DFT results

With MACE-MPA-0 (machine-learned potential), we obtain for Y2Zn4AlGa3 in C222, orthorhombic a unit-cell volume of 369.8 Å³, a number of formula units Z of 2 and a volume per atom of 18.49 Å³. Calculations on HfZrMo2O8 in C222, orthorhombic with GGA-PBE yield a unit-cell volume (24 atoms) of 329.7 Å³. With r²SCAN, we obtain for MgCo2Pb in P4/mmm a unit cell volume of 58.75 Å³, a number of atoms in the cell of 4 and a volume per atom of 14.69 Å³. With r²SCAN, we obtain for LiAg in C2/m, monoclinic a unit cell volume of 129.5 Å³ and a number of atoms in the cell of 8. Calculations on Cs2La2Bi2S in I4/mmm, tetragonal with PET-MAD-S 1.6 (machine-learned potential) yield a conventional cell volume of 619.8 Å³, a number of formula units Z of 2 and a volume per atom of 44.27 Å³. With GGA-PBE, we obtain for ferric vanadate (FeVO4) in Cmmm, orthorhombic (remark: not the ground state) a conventional cell volume (12 atoms) of 120.8 Å³. Calculations on Au2IrWSe6 in P21/m, monoclinic with r2SCAN+rVV10 yield a unit cell volume of 1777 Å³, a number of atoms in the cell of 80 and a volume per atom of 22.21 Å³. With HSE, we obtain for Hf3Sn2 in P4/mbm, tetragonal a conventional cell volume of 220.5 Å³ and a number of formula units Z of 2. Calculations on MgYAu2 in P4/mmm, tetragonal with PET-OMat-S (machine-learned potential) yield a unit cell volume (Z = 1) of 83.78 Å³. With r²SCAN, we obtain for NaBaHgBi in F-43m, cubic a unit cell volume of 540.3 Å³, a number of atoms in the cell of 16 and a volume per atom of 33.77 Å³. With r²SCAN, we obtain for TiV3C2 in P3m1, trigonal a cell volume V of 67.63 Å³ and a number of atoms in the cell of 6. With GGA-PBEsol, we obtain for Hf2Te in C2/m, monoclinic a cell volume (Z = 8) of 555.6 Å³. With GFN1-xTB (tight binding), we obtain for ZB gallium arsenide a unit cell volume (Z = 4) of 192.7 Å³. Calculations on La2TiMnO6 in Fm-3m, cubic with LDA yield a unit cell volume (Z = 4) of 439.7 Å³. With MACE-MPA-0 (machine-learned potential), we obtain for PdCuSi2 in P4/mmm, tetragonal a unit cell volume (4 atoms) of 53.87 Å³. Calculations on Co4Al3Si in Im-3m with r²SCAN yield a conventional cell volume (Z = 2) of 176.8 Å³.